Calculated properties

[HSE06] Ca₅SrO₆ in C2/m: lattice thermal conductivity along the most conductive direction at 600 K from the Boltzmann transport equation with HSE06 = 4.43 W m⁻¹ K⁻¹